{"compound": "Cd3SnS3Se", "space_group": "R3m", "method": "PBEsol", "conventional cell volume (hexagonal axes) [Å³]": 510.4, "number of formula units Z": 3}
{"compound": "RhIn2", "space_group": "P-62m", "method": "PET-OMAD-S (machine-learned potential)", "conventional cell volume (Z = 3) [Å³]": 167.8}
{"compound": "V6TeSe", "space_group": "R-3", "method": "r²SCAN", "conventional cell volume (hexagonal axes) [Å³]": 331.8, "number of formula units Z": 3, "volume per atom [Å³]": 13.82}
{"compound": "Nb3Au2", "space_group": "I4/mmm, no. 139", "method": "SOGGA", "conventional cell volume (Z = 2) [Å³]": 170.4, "volume per atom [Å³]": 17.04}
{"compound": "KLi2As", "space_group": "Pmmn, no. 59", "method": "MACE-MPA-0+D3(BJ) (machine-learned potential)", "conventional cell volume (Z = 2) [Å³]": 177.3}
{"compound": "KNb12C8Se8", "space_group": "P63/mmc, no. 194", "method": "r²SCAN", "conventional cell volume [Å³]": 1033, "number of formula units Z": 2}
{"compound": "(H3O)PF6", "space_group": "P-1, no. 2", "method": "r2SCAN+rVV10", "conventional cell volume [Å³]": 200.2, "number of atoms in the cell": 22}
{"compound": "hexagonal ReB2", "space_group": "P63/mmc, no. 194", "method": "r²SCAN", "conventional cell volume [Å³]": 54.48, "number of formula units Z": 2, "volume per atom [Å³]": 9.080}
{"compound": "Tl4Nb2S11", "space_group": "P-1, no. 2", "method": "vdW-DF-cx", "conventional cell volume [Å³]": 846.3, "number of atoms in the cell": 34}
{"compound": "Na2BaMg(PO4)2", "space_group": "P-3m1, no. 164", "method": "r²SCAN", "conventional cell volume [Å³]": 170.7, "number of atoms in the cell": 14, "volume per atom [Å³]": 12.19}
{"compound": "ZrSi2C3", "space_group": "P3m1, no. 156", "method": "PBE", "conventional cell volume [Å³]": 149.0, "number of formula units Z": 2, "volume per atom [Å³]": 12.42}
{"compound": "BaFe2OSe2", "space_group": "Pmmn, no. 59", "method": "r2SCAN+rVV10", "conventional cell volume [Å³]": 266.9, "number of formula units Z": 2, "volume per atom [Å³]": 22.24}